hexagonal intermetallic CaGaSn (P63/mmc, #194) was studied in r2SCAN+SOC (remark: The undoped crystal's own electrons and holes change the coefficient by 10 μV/K or more up to 10²⁰ per cm³ at 300 K, up to 10²⁰ at 600 K and up to 10²¹ at 900 K, and the second set's often at heavier doping and lower temperature too. Those values, of which some even have their sign reversed, hang on the overlap, and on giving electrons and holes the same relaxation time. r2SCAN can close a real gap. HSE06 gives these bands no gap), where its intrinsic σ/τ at 600 K equals 61 ×10¹⁸ per Ω m s and its intrinsic σ/τ at 900 K equals 63 ×10¹⁸ per Ω m s. orthorhombic Ag2 Cd1 Ge1 Se2 Te2 (Fmm2, #42) was studied in r2SCAN+SOC (remark: The undoped crystal's own electrons and holes change the coefficient by 10 μV/K or more up to 10¹⁹ per cm³ at 300 K, up to 10²⁰ at 600 K and up to 10²⁰ at 900 K, and the second set's often at heavier doping and lower temperature too. Those values, of which some even have their sign reversed, hang on the gap, and on giving electrons and holes the same relaxation time. r2SCAN usually makes a gap too narrow. HSE06 gives these bands a gap of 0.41 eV), where its intrinsic a-axis conductivity normalised by the relaxation time τ at 300 K equals 0.65 ×10¹⁸ per Ω m s, its intrinsic a-axis conductivity normalised by the relaxation time τ at 600 K equals 2.2 ×10¹⁸ per Ω m s, its intrinsic a-axis conductivity normalised by the relaxation time τ at 900 K equals 4.8 ×10¹⁸ per Ω m s, its intrinsic σ/τ along b at 300 K equals 0.33 ×10¹⁸ per Ω m s, its intrinsic σ/τ along b at 600 K equals 1.2 ×10¹⁸ per Ω m s and its intrinsic σ/τ along b at 900 K equals 2.4 ×10¹⁸ per Ω m s. Within HSE06+SOC, monoclinic Cl3 Nb1 Se1 (P2/c, #13) is found to have an intrinsic σ/τ at 900 K of 6.9e-05 ×10¹⁸ per Ω m s. Within r2SCAN+SOC, monoclinic rubidium scandium telluride RbSc5Te8 (C2/m, #12) (remark: The undoped crystal's own electrons and holes change the coefficient by 10 μV/K or more up to 10¹⁹ per cm³ at 600 K and up to 10¹⁹ at 900 K, and the second set's often at heavier doping and lower temperature too. Those values hang on the gap, and on giving electrons and holes the same relaxation time. r2SCAN usually makes a gap too narrow. HSE06 gives these bands a gap of 0.71 eV) is found to have a smallest eigenvalue of the σ/τ tensor at zero doping and 300 K of 0.00072 ×10¹⁸ per Ω m s, a smallest eigenvalue of the σ/τ tensor at zero doping and 600 K of 0.065 ×10¹⁸ per Ω m s and a smallest eigenvalue of the σ/τ tensor at zero doping and 900 K of 0.36 ×10¹⁸ per Ω m s.